Simulation summary

r2SCAN run on Y7GdSi8O28 (P2) finished: volume of the conventional unit cell = 576.0 Å³, number of formula units Z = 1, volume per atom = 13.09 Å³
r²SCAN+rVV10 run on Nb3P4 (C2/m) finished: volume of the conventional unit cell (28 atoms) = 444.6 Å³
PBEsol run on Pb3V (Pm-3n) finished: volume of the conventional unit cell (Z = 2) = 206.2 Å³
LDA run on Sn2SSe (P2_1/m) finished: volume of the conventional unit cell = 194.7 Å³, number of formula units Z = 2
PBE run on HfTiN (Cmmm) finished: volume of the conventional unit cell (12 atoms) = 167.7 Å³
GFN1-xTB (tight binding) run on C2Si3 (Imma) finished: volume of the conventional unit cell (Z = 4) = 269.9 Å³
HSE06 run on Zn26PbO27 (F-43m) finished: volume of the conventional unit cell (216 atoms) = 2635 Å³
r²SCAN+rVV10 run on Ru4FeMnV2 (I4/mmm) finished: volume of the conventional unit cell = 211.1 Å³, number of atoms in the cell = 16
EAM (force field) run on AlCo4Ti5 (P4/mmm) (remark: doubtful: it relaxed to a cell whose proportions differ from the given one's by over 8%) finished: volume of the conventional unit cell = 148.1 Å³, number of formula units Z = 1
HSE06 run on TiHfSi (P-62m) finished: volume of the conventional unit cell = 153.8 Å³, number of atoms in the cell = 9
r2SCAN run on HfZr3O8 (Amm2) finished: volume of the conventional unit cell (24 atoms) = 269.1 Å³, volume per atom = 11.21 Å³
r²SCAN+U run on Cs2U3WO12 (C2/m) finished: volume of the conventional unit cell = 667.8 Å³, number of formula units Z = 2
r2SCAN run on CuLa2Ca (P4mm) finished: volume of the conventional unit cell = 122.5 Å³, number of atoms in the cell = 4
r2SCAN run on ordered Ta2Ge0.5Si0.5 (P4/mcc) finished: volume of the conventional unit cell (12 atoms) = 196.4 Å³, volume per atom = 16.37 Å³
r2SCAN run on tetragonal AgCsCl2 finished: volume of the conventional unit cell (Z = 2) = 253.0 Å³
PBE+D3(BJ) run on rock-salt cesium bromide (Fm-3m) finished: volume of the conventional unit cell (8 atoms) = 383.4 Å³, volume per atom = 47.92 Å³
r2SCAN run on Rb2PdBrCl2I (Amm2) finished: volume of the conventional unit cell (14 atoms) = 502.6 Å³
r²SCAN+rVV10 run on AgCaTeF (P4/nmm) finished: volume of the conventional unit cell = 163.5 Å³, number of atoms in the cell = 8, volume per atom = 20.44 Å³
r²SCAN+rVV10 run on YCa3F9 (Pm-3m) finished: volume of the conventional unit cell = 164.6 Å³, number of formula units Z = 1, volume per atom = 12.66 Å³
SevenNet-l3i5 (machine-learned potential) run on CuAgScY (F-43m) finished: volume of the conventional unit cell = 334.1 Å³, number of atoms in the cell = 16
MACE-MPA-0 (machine-learned potential) run on ZrCrN2 (P-3m1) (remark: not the ground state) finished: volume of the conventional unit cell (Z = 1) = 43.15 Å³
HSE06 run on FeAlCr2O6 (R3) finished: volume of the conventional unit cell (hexagonal axes, Z = 3) = 283.2 Å³
r2SCAN run on Rh9TaZr2 (P-3m1) finished: volume of the conventional unit cell = 178.9 Å³, number of atoms in the cell = 12
r2SCAN run on TiMgLaN3 (Pnma) finished: volume of the conventional unit cell = 356.4 Å³, number of atoms in the cell = 24
r2SCAN run on AlRuCrZr (F-43m) finished: volume of the conventional unit cell = 251.5 Å³, number of atoms in the cell = 16, volume per atom = 15.72 Å³
PET-OMat-S (machine-learned potential) run on GeSnO4 (F-43m) finished: volume of the conventional unit cell = 602.3 Å³, number of formula units Z = 4
r2SCAN run on Ga5InSb3As3 (Pmm2) finished: volume of the conventional unit cell = 319.8 Å³, number of atoms in the cell = 12
PBE run on SnV5C3 (Pmn2_1) finished: volume of the conventional unit cell = 209.9 Å³, number of formula units Z = 2
SOGGA run on SnGaO2 (R-3m) finished: volume of the conventional unit cell (hexagonal axes, 12 atoms) = 158.5 Å³
PBEsol run on RuVZrSi2 (I-4m2) finished: volume of the conventional unit cell = 151.2 Å³, number of formula units Z = 2
PBE run on VHfO4 (Cmmm) finished: volume of the conventional unit cell (Z = 2) = 136.6 Å³
vdW-DF3-opt2 run on zirconium nickel tin half-Heusler finished: volume of the conventional unit cell = 227.5 Å³, number of atoms in the cell = 12